compound; space group; expt.; method; remark; heat of formation [eV per atom]
lead metatantalate; P4/mmm; -; HSE06; -; -2.57
Au2Mo3; I4/mmm; -; SevenNet-l3i5 (machine-learned potential); -; 0.17
PdNi4Mn; F-43m; -; r²SCAN; -; -0.08
SiB2O5; I4_1/a; -; r2SCAN+rVV10; -; -2.68
SnAgLa; F-43m; -; RPA@r2SCAN; -; -0.61
TaFe2; P63/mmc; formation enthalpy -13.8 kcal/mol, or -0.199 eV/atom (298 K); B3LYP; -; 0.00
ZnNi2Mn; Fm-3m; -; r²SCAN; -; -0.28
FeCuLa2O6; R-3; -; r2SCAN+U; -; -2.60
Ca2N2Cl; C2/c; -; GGA-PBEsol; -; -1.32
Al3Au4Ti; P4/mmm; -; r2SCAN+SOC; -; -0.41
Pd3NiCs2F12; C2/m; -; r2SCAN+U; -; -2.02
perite (BiPbO2Cl); -; -; HSE06; -; -1.24
Al4PtSrGe2; P4/mmm; -; r²SCAN; -; -0.66
SnBi5S5; C2/m; -; r2SCAN+SOC; doubtful: it includes the strain energy of another functional's geometry; -0.12
SnCuNd3S7; P6_3; -; r²SCAN; -; -1.69
PbAg7P3S12; P2_1/c; -; optB88-vdW; -; -0.24
CsNaCaI4; Pnma; -; r²SCAN; -; -1.73
Cd5SSe4; I-4; -; vdW-DF-cx; doubtful: it includes the strain energy of another functional's geometry; -0.59
Mn2MgS4; Imma; -; r²SCAN; -; -1.09
Sn5In2Ti4Ge; Cm; -; r²SCAN; -; -0.17
Fe14CoGe; Cmmm; -; r²SCAN; -; -0.05
VNi2Se4; P-42m; -; r2SCAN+rVV10; -; -0.50
Ag4Ca3; R-3; -; r²SCAN; -; -0.26
In2ZnSiO6; R-3; -; LAK; doubtful: it includes the strain energy of another functional's geometry; -2.09